{"compound": "Cs2NiN4O12", "space_group": "P-1", "method": "r2SCAN+U", "electron effective mass at 19° from the c axis [m0]": 30}
{"compound": "CuOF2", "space_group": "C2/m", "method": "r2SCAN+rVV10", "electron effective mass along the b axis [m0]": 2.7}
{"compound": "LiTaN2", "space_group": "C2/c", "method": "DFT-r2SCAN", "effective mass of electrons at an angle of 8° to the crystallographic a axis [m0]": 0.27, "electron effective mass along the b axis [m0]": 0.66, "effective electron mass at 8° to the ab-plane normal [m0]": 1.5}
{"compound": "PaTlSiO5", "space_group": "C2/c", "method": "DFT-r2SCAN", "me* at 17° from the (100) plane normal [m0]": 18}
{"compound": "AlGaK2Te4", "space_group": "I-4", "method": "r2SCAN+rVV10", "me* in the ab plane [m0]": 2.4, "me*[001] [m0]": 1.0}
{"compound": "MgHgTe2", "space_group": "C2/c", "method": "r2SCAN+rVV10", "me*[001] [m0]": 0.32, "electron effective mass along the b axis [m0]": 0.55, "electron effective mass perpendicular to the bc plane [m0]": 0.56}
{"compound": "Ag2MnCr2S6", "space_group": "C2/m", "method": "DFT-r2SCAN", "me*[100] [m0]": 1.3, "me* (⊥ ab) [m0]": 2.6, "electron effective mass along the b axis [m0]": 3.5}
{"compound": "CsH3P2O6", "space_group": "P-1", "method": "DFT-r2SCAN", "electron effective mass at 15° from [1−11] [m0]": 1.1, "electron effective mass at 11° from [110] [m0]": 1.8, "electron effective mass at 5° from [1−1−1] [m0]": 2.4}
{"compound": "anorthite (Al2CaSi2O8)", "space_group": "P-1", "method": "DFT-r2SCAN", "effective electron mass at 17° to the ab-plane normal [m0]": 0.47, "effective mass of electrons at an angle of 28° to the crystallographic a axis [m0]": 0.48, "effective mass of electrons (22° from the normal to the a–c plane) [m0]": 0.49}
{"compound": "PuMnI6", "space_group": "P-31m", "method": "r2SCAN+U+rVV10", "me*[001] [m0]": 6.0}
{"compound": "SnBa2S3F2", "space_group": "Pnma", "method": "DFT-r2SCAN", "me*[100] [m0]": 0.79, "me*[001] [m0]": 1.1, "electron effective mass along the b axis [m0]": 5.4}
{"compound": "NiAg2SrF6", "space_group": "P2_1/c", "method": "r2SCAN+U", "electron effective mass along the b axis [m0]": 0.50, "effective mass of electrons at an angle of 14° to the crystallographic a axis [m0]": 0.51, "effective electron mass at 14° to the ab-plane normal [m0]": 0.53}
{"compound": "Tl2InUI6", "space_group": "R3", "method": "r2SCAN+U", "me* in the ab plane [m0]": 1.6, "me*[001] [m0]": 0.99}
{"compound": "NpLa2Li3Se6", "space_group": "C2/m", "method": "r2SCAN+rVV10", "electron effective mass along the b axis [m0]": 0.51, "conduction-band effective mass along the [10−1] axis [m0]": 0.51, "electron effective mass at 4° from [101] [m0]": 0.52}
{"compound": "SnNiTeO6", "space_group": "P-31c", "method": "r2SCAN+U", "me* in the ab plane [m0]": 0.29, "me*[001] [m0]": 0.34}
{"compound": "FeNi3BaO8", "space_group": "C2/m", "method": "r2SCAN+U", "electron effective mass along the b axis [m0]": 1.4, "me*[100] [m0]": 1.6}
{"compound": "UY3Tl4S8", "space_group": "R-3m", "method": "r2SCAN+rVV10", "me* in the ab plane [m0]": 1.4, "me*[001] [m0]": 0.68}
{"compound": "C13H12ClNO", "space_group": "P2_1", "method": "r2SCAN+rVV10", "electron effective mass at 8° from the c axis [m0]": 1.8, "me* at 8° from the (100) plane normal [m0]": 3.1, "electron effective mass along the b axis [m0]": 35}
{"compound": "C2H8N2O7V2Zn2", "space_group": "P2_1", "method": "r2SCAN+U+rVV10", "effective mass of electrons at an angle of 4° to the crystallographic a axis [m0]": 15, "electron effective mass along the b axis [m0]": 24}
{"compound": "PtLi2F6", "space_group": "P4_2/mnm", "method": "DFT-r2SCAN", "me* in the ab plane [m0]": 1.7}
{"compound": "PuYCl6", "space_group": "C2", "method": "r2SCAN+rVV10", "me* at 15° from the (100) plane normal [m0]": 23}
{"compound": "nowackiite (Zn3Cu6As4S12)", "method": "DFT-r2SCAN", "me* in the ab plane [m0]": 0.59, "me*[001] [m0]": 1.7}
{"compound": "Fe3(PO4)2·4H2O", "space_group": "P2_1/c", "method": "r2SCAN+U", "electron effective mass along the b axis [m0]": 19, "me* at 17° from the (100) plane normal [m0]": 30}
{"compound": "BaHfOS2", "space_group": "P4/mmm", "method": "DFT-r2SCAN", "me* in the ab plane [m0]": 0.22, "me*[001] [m0]": 2.4}